[r2SCAN] K3Zn2O4 in C2/c: cell volume V (36 atoms) = 580.0 Å³
[HSE06] Li2CrOF5 in Cm: cell volume V (18 atoms) = 205.4 Å³
[PET-MAD-S 1.6 (machine-learned potential)] CaMg₃S₄ in No. 221: cell volume V = 153.1 Å³, number of atoms in the cell = 8, volume per atom = 19.14 Å³
[PET-OMat-S (machine-learned potential)] NiPtCuAl₅ in No. 99: cell volume V = 113.3 Å³, number of atoms in the cell = 8
[PBEsol] Y₂InGe in No. 38: cell volume V (Z = 2) = 197.0 Å³, volume per atom = 24.62 Å³
[r2SCAN] Pt5Zn in P4/mmm: cell volume V (6 atoms) = 89.54 Å³, volume per atom = 14.92 Å³
[PET-OMat-S (machine-learned potential)] Mn₂HfWO₈ in No. 65 (remark: not the ground state): cell volume V (Z = 2) = 288.1 Å³
[optB88-vdW] Mn2CrSn in F-43m (remark: doubtful): cell volume V (Z = 4) = 229.4 Å³
[r2SCAN] La6Rh3Pt in P21/m: cell volume V (20 atoms) = 579.0 Å³
[LDA+U] MgCdTe2 in Pmc21: cell volume V (8 atoms) = 260.9 Å³
[PBEsol] HfZr₂Se₆ in No. 164: cell volume V (9 atoms) = 203.7 Å³
[PET-OMat-S (machine-learned potential)] LiAg in No. 141: cell volume V = 131.7 Å³, number of formula units Z = 4